DFT results

We ran revPBE on SrFBr in P6₃/mmc, hexagonal and found that its unit cell volume (6 atoms) is 148.6 Å³.